DFT results

compound & space group & case & method & result & lab value \\
\hline
Cd1 Li1 P1 & F-43m, no. 216 & on the lattice of LiZnP & GGA-PBEsol & lowest optical phonon frequency at Γ (imaginary shown as negative) 283.8 cm^-1 & - \\
wurtzite MgSe & - & - & HSE06 & computed VBM–CBM gap 3.64 eV & MgSe (zinc blende, F-43m): band gap = 4.05 eV (300 K) \\
As2 Fe4 Zr1 & P4$_{2}$/mnm, no. 136 & - & a learned potential, quasi-harmonic to first order, on a structure that the potential relaxed and DFT didn't & direction-averaged linear CTE at 300 K (MLIP) 13.4 ppm/K; average linear CTE (300–1000 K, MLIP) 14.1 ppm/K; mean Grüneisen constant at 300 K using a machine-learned force field 1.99; thermal pressure coefficient at 300 K from a machine-learning potential 5.57 MPa/K; a-axis CTE at 300 K (MLIP) 17.7 ppm/K; linear thermal expansion coefficient along the b axis at 300 K from a machine-learned potential 17.7 ppm/K & - \\
matlockite-type PbBrF & - & - & HSE06 & static relative permittivity 89.6 & - \\
Co1 F3 & C2/c, no. 15 & double counting: following, kelvin: 600 & PBEsol+DMFT at 600 K & share of the density of states projected onto magnetic ions at the poorer gap edge in dynamical mean-field theory (0 if there is no gap or a wide band sets it) 83 % & - \\
In8 Mg1 Sr1 & P4/m, no. 83 & - & r²SCAN & computed VBM–CBM gap 0.00 eV & - \\
PbAl2O4 & Ama2 & - & r²SCAN & theoretical density 5.47 g/cm3; decomposition energy (negative if stable) 18 meV per atom; cohesion energy 5.75 eV/atom & PbAl2O4 (P21): density = 5640 kg/m³ \\
CsRb2PtGe4 & Pmmn & - & r²SCAN+rVV10 & volume per atom 32.3 A^3/atom & - \\
Al2 Si1 Sn1 Sr2 & Imm2, no. 44 & - & r²SCAN & magnetic moment per atom 0.00 μB per atom & - \\
Mn2 Nb1 Sn1 & F-43m, no. 216 & - & r²SCAN & computed VBM–CBM gap 0.00 eV & - \\
cubic spinel AgIn$_{5}$S$_{8}$ & F-43m, no. 216 & - & r²SCAN+rVV10 & theoretical density 4.90 g/cm3; decomposition energy (negative if stable) -21 meV per atom; cohesion energy 3.66 eV/atom & AgIn5S8 (spinel, Fd-3m): density = 4.85 g/cm³ (directly measured, not X-ray) \\
Ag1 F6 Pd1 & P-1, no. 2 & - & r²SCAN & magnetic moment per atom 0.12 μB per atom & - \\
HgInO2 & P63/mmc & - & GGA-PBEsol & electronic DOS in a window of about ±0.2 eV centered on the Fermi energy 0.398 states/eV per atom & - \\
tetradymite-type Sb$_{2}$SeTe$_{2}$ & - & two-dimensional (2D) nanosheet, 1 layer & PBE+D3(BJ) & cleavage energy E$_{cl}$ 0.45 J m-2 & - \\
Ag3 F6 Ni1 & P2$_{1}$/c, no. 14 & - & r²SCAN+U & theoretical density 6.16 g/cm3; decomposition energy (negative if stable) 13 meV per atom & - \\
CsInF2 & C2/c & - & r²SCAN & theoretical density 4.83 g/cm3; decomposition energy (negative if stable) 101 meV per atom; cohesion energy 3.59 eV/atom & - \\
Fe1 Ir5 Lu3 & Imma, no. 74 & - & LDA & magnetic moment per atom 0.00 μB per atom & - \\
C4 N4 Pt1 Zn1 & P4$_{2}$/mcm, no. 132 & - & r²SCAN & theoretical density 3.14 g/cm3; decomposition energy (negative if stable) 225 meV per atom; cohesion energy 5.58 eV/atom & - \\
Ni3 S1 Se2 & Cmcm, no. 63 & - & r²SCAN & magnetic moment per atom 0.00 μB per atom & - \\
Be4 Ca1 O5 & Cmc2$_{1}$, no. 36 & - & r²SCAN & enthalpy of formation -2.89 eV/atom & - \\
Rb2PtP2 & Cmcm & - & r²SCAN & high-frequency dielectric constant 7.00 & - \\
Ga1 P1 & - & - & GGA-PBE & electron band mass 0.31 m_0 & electron mass = 0.25 m_e (n-type, cyclotron mass, B along [100], pulsed-field cyclotron resonance) \\
I1 La6 Y1 & P-6m2, no. 187 & - & r²SCAN+rVV10 & theoretical density 5.94 g/cm3; decomposition energy (negative if stable) 31 meV per atom; cohesion energy 4.19 eV/atom; density of states at the Fermi energy 0.87 per eV per atom & - \\
CdI2-type MgI2 & P-3m1 & - & HSE06 & computed smallest direct gap 4.74 eV & - \\
S1 Se1 W1 & - & two-dimensional (2D) nanosheet, two layers, turned 180°, Se over a hollow & PBE+D3(BJ) & bilayer binding energy 0.503 J m-2 & - \\
Rb2TlSn3F9 & Amm2 & - & r²SCAN & theoretical density 4.55 g/cm3; cohesion energy 3.93 eV/atom & - \\
ThW2O8 & I4/m & - & r²SCAN, harmonic & lowest Γ-point optical phonon frequency (r2SCAN, negative if imaginary) 64 cm^-1; r2SCAN frequency of the highest-lying Γ phonon before the LO-TO correction 1016 cm^-1; lowest cell-doubling phonon frequency (r2SCAN, negative if imaginary) -38 cm^-1; r2SCAN most negative phonon frequency (0 if no imaginary modes) -38 cm^-1; maximum phonon energy ħω_max (r²SCAN) 1016 cm^-1 & - \\
C1 Hf1 N3 Ti3 & R3m, no. 160 & - & GGA-PBE & electronic DOS in a window of about ±0.2 eV centered on the Fermi energy 0.372 states/eV per atom & - \\
Au2 Si2 Y1 & I4/mmm, no. 139 & wavelength: 633, thickness: 10 & GGA-PBE & smallest eigenvalue of the plasma frequency tensor 4.90 eV; optical reflectance for 633 nm light 51 %; LSPR quality factor −ε′/ε″ (λ = 633 nm) 0.00; lightness index L* 78; a* value 0.00; CIE 1976 colour parameter b* -1 & - \\
Re1 S4 Tl1 & I4$_{1}$/amd, no. 141 & - & WC & computed minimum vertical band gap 1.094 eV & - \\
Ge1 Hf1 Pd1 & P2$_{1}$/m, no. 11 & - & r²SCAN & enthalpy of formation -0.86 eV/atom & - \\
Mo1 O3 & Pm, no. 6 & orbitals: Mo O & r²SCAN+rVV10 & ionisation energy of a free-standing layer 7.83 eV; work function difference ΔΦ between the two faces of a free-standing layer 1.77 eV; computed bandgap difference ΔE$_{g}$ (isolated layer minus bulk crystal) 0.00 eV; areal magnetization of an isolated monolayer 0 μB per nm²; E$_{exfol}$ 33.7 meV/Å^2 & - \\